First-principles data

formula  symmetry  theory  remark  result
A15 Ti3Ir  Pm-3n  DFT (r2SCAN)  -  conventional cell volume (Z = 2) 125.3 Å³
monoclinic LuRuO4  C2/c  DFT (r2SCAN)  -  cell volume (Z = 4) 276.0 Å³
hexagonal Sc6FeTe2  P-62m  DFT (r2SCAN)  -  volume of the unit cell (9 atoms) 198.4 Å³
monoclinic SnSbSe4  C2/m  r²SCAN+rVV10  -  volume of the conventional unit cell (12 atoms) 316.4 Å³
orthorhombic GaSn2Br5  Cmcm  DFT (r2SCAN)  -  unit-cell volume 1218 Å³; number of formula units Z 4
tetragonal ZrTa2Ru3  P4/mmm  DFT (r2SCAN)  -  unit cell volume 98.55 Å³; number of atoms in the cell 6
orthorhombic ScNbO4 (scandium orthoniobate)  Cmc21  r²SCAN+rVV10  -  cell volume V 299.9 Å³; number of formula units Z 4
cubic perovskite lead metagermanate  -  vdW-DF3-opt2  -  cell volume (5 atoms) 57.83 Å³
PtNiAl2  I-4m2  r²SCAN+rVV10  -  unit cell volume (8 atoms) 104.9 Å³
Ge2Bi2Te5  Cm  optB88-vdW  -  unit cell volume (Z = 2) 626.2 Å³
tetragonal TiZrNb2Si2  I4mm  hybrid DFT (HSE06)  -  cell volume 205.9 Å³; number of atoms in the cell 12
NaSn2As2  R-3m  DFT (r2SCAN)  -  volume of the unit cell (hexagonal axes) 389.4 Å³; number of atoms in the cell 15; volume per atom 25.96 Å³
trigonal AlGa2N3  P3m1  PBE+D3(BJ)  -  unit cell volume 127.0 Å³; number of formula units Z 2; volume per atom 10.58 Å³
tetragonal Sr2Pt4Zn3In  P-4m2  DFT (r2SCAN)  -  cell volume 202.3 Å³; number of formula units Z 1; volume per atom 20.23 Å³
alpha-manganous sulfide  -  CHGNet 0.3.0 (machine-learned potential)  not the ground state  unit cell volume (Z = 4) 136.4 Å³
orthorhombic Au4PbSiP2Bi2  Amm2  PET-OMat-S (machine-learned potential)  -  unit cell volume (20 atoms) 531.5 Å³; volume per atom 26.58 Å³
tetragonal LiMgWPd9  I4/mmm  MACE-MPA-0 (machine-learned potential)  -  volume of the conventional unit cell 737.4 Å³; number of formula units Z 4; volume per atom 15.36 Å³
tetragonal AgPt2Zn  I-4m2  HSE03  -  cell volume V (Z = 2) 123.7 Å³
Al3BN4  Cm  DFT-PBEsol  -  unit cell volume 148.9 Å³; number of formula units Z 2; volume per atom 9.305 Å³
rhombohedral Ga4B3As7  R3m  DFT (r2SCAN)  -  conventional cell volume (hexagonal axes, Z = 3) 790.7 Å³
alpha-N  Pa-3  r²SCAN+D3(BJ)  doubtful: two programs disagree under rev-vdW-DF2  cell volume V (8 atoms) 157.9 Å³
tetragonal In2AlAs3  I-4m2  PET-OMAD-S (machine-learned potential)  -  unit cell volume (Z = 2) 315.9 Å³; volume per atom 26.32 Å³
orthorhombic ZrSi2O6  C222  DFT-PBEsol  -  volume of the unit cell 308.3 Å³; number of formula units Z 2
cubic europous fluoride  -  DFT (r2SCAN)  -  unit-cell volume 195.8 Å³; number of formula units Z 4
Cs2GeCl2At2  I4/mmm  hybrid DFT (HSE06)  -  unit cell volume 577.7 Å³; number of formula units Z 2
Y2Ga6As3N5  Amm2  DFT-PBEsol  -  volume of the unit cell 514.3 Å³; number of atoms in the cell 32; volume per atom 16.07 Å³
tolovkite (IrSbS)  P213  PET-OMat-S (machine-learned potential)  -  conventional cell volume (12 atoms) 227.1 Å³
tetragonal SrLu2PtO5  P4/mbm  r²SCAN+rVV10  -  unit cell volume (18 atoms) 232.2 Å³; volume per atom 12.90 Å³
orthorhombic InGaBi2  Amm2  MACE-MPA-0 (machine-learned potential)  -  unit-cell volume 1143 Å³; number of formula units Z 8
trigonal Cd4Hg2STe5  P3m1  DFT (LDA)  -  unit-cell volume (12 atoms) 384.6 Å³
trigonal Cs2GeV2O8  P-3  r²SCAN+rVV10  -  unit cell volume (13 atoms) 232.3 Å³
GeSi3O8  P3  MACE-MPA-0 (machine-learned potential)  -  unit cell volume (12 atoms) 201.0 Å³; volume per atom 16.75 Å³